{"formula": "TiRhPtCu", "sg": "Pmmm", "xc": "DFT (LDA)", "average DOS within approximately ±0.2 eV of the Fermi level [states/eV per atom]": 0.209, "mean Fermi speed [10⁵ m/s]": 4.129}